Task: estimate the r2SCAN result for La4NiIn12 (Im-3m) (remark: metallic, and in good metals electrons carry most of the heat).
Answer: Pugh ratio (K/G) 1.58, speed of longitudinal sound waves 3.86 km/s, transverse acoustic velocity 2.26 km/s, average speed of sound 2.51 km/s, Debye characteristic temperature 253 K and minimum lattice thermal conductivity 0.54 W/m·K

Task: estimate the r2SCAN result for CrMo₄Ti (#12).
Answer: elastic constant C44 83.1 GPa, elastic constant C55 90.9 GPa, elastic constant C66 127 GPa, elastic constant C15 -12.8 GPa, elastic constant C25 -15.9 GPa and elastic constant C35 32.1 GPa

Q: What does GW (G0W0@r²SCAN) give for a substitutional palladium impurity at the hafnium site (Pd_{Hf}) in scheelite-type HfGeO₄ (1 of 8 replaced) (remark: doubtful)?
A: The theoretical maximum gap around the Fermi energy is 2.791 eV.

Q: What does HSE06 give for Al₃CoRu₂ (#129) (remark: doubtful: it includes the strain energy of another functional's geometry)?
A: The formation energy is -0.7 eV per atom.

Q: What does r2SCAN give for V2O3(SeO4)2 (C2/c)?
A: The vibrational free energy at 50 K is 79 meV/atom, the vibrational free energy at 100 K is 78 meV/atom, the vibrational free energy at 200 K is 69 meV/atom, the vibrational free energy at 298 K is 53 meV/atom, the vibrational free energy at 600 K is -28 meV/atom and the vibrational free energy at 1000 K is -188 meV/atom.

Task: estimate the r²SCAN+U result for RuPuSr₂O₆ (#14).
Answer: E_VBM − E_VBM(opposite spin) 0.55 eV and CBM offset between the two spin channels 1.81 eV

Task: estimate the r²SCAN+U result for Sr3NiScO6 (C2/c).
Answer: out-of-plane hole effective mass (⊥ ab) 1.9 m0, hole mass along the a-axis 8.4 m0 and mh* along b 12 m0

Q: What does r2SCAN give for AlGa₄B₃P₈ (#25)?
A: The formation energy is -0.3 eV per atom.

Q: What does rigid-ion Morse (force field) give for rutile SnO₂ (#136) ([110], [001] shear strain component = +0.75%)?
A: The energy difference ΔE with respect to the unstrained lattice is 0.264 meV/atom and the shear component of the stress tensor is 0.941 GPa.

Task: estimate the r2SCAN result for InCuLa₂S₅ (#62).
Answer: valence-band separation Ev1 − Ev2 0.00 eV

Q: What does r2SCAN give for AlCd₂CuTe₄ (#121)?
A: The theoretical VBM–CBM gap is 1.3 eV.

Task: estimate the r2SCAN result for Ta₂Zr₄Ge₃C₃ (#15).
Answer: D(EF) with spin-orbit interaction 0.39 per eV per atom